Simulation summary

Formula	Symmetry	Case	Method	Remark	Defect magnetic moment μ in the q = +2 state [μ_B]
monoclinic HfO2	P21/c	interstitial hydrogen next to lanthanum replacing hafnium	DFT-HSE06	the host may rearrange around La_Hf–H_i(+2)	2